First-principles data

When Ba<sub>2</sub>RuInO<sub>6</sub> in #225 (+1.5% biaxial strain in the (111) plane, other dimensions held) is calculated with HSE06 (remark: not the ground state; without LO-TO splitting), the highest-frequency Γ mode without LO–TO splitting is 750 cm^-1.